With r2SCAN+D3(BJ), we obtain for In₂Ga₂S₃Te in Cm, #8 an average distance between S and its 3 nearest neighbours of 2.458 Å.